PBEsol+DMFT gives Ni$_2$Co$_2$Ru in R-3m, #166 (ε$_{biax}$ = +1.6% in the (0001) plane, all other strains zero) an electronic heat capacity coefficient of 69.30 mJ/(mol K²).
r²SCAN predicts that NiSc$_3$C$_4$ in Immm, #71 has a constant-volume heat capacity at 50 K of 8.0 J/(mol K), a constant-volume heat capacity at 100 K of 45.6 J/(mol K), a constant-volume heat capacity at 200 K of 111.2 J/(mol K), a constant-volume heat capacity at 298 K of 144.8 J/(mol K), a constant-volume heat capacity at 600 K of 181.6 J/(mol K) and a constant-volume heat capacity at 1000 K of 192.8 J/(mol K).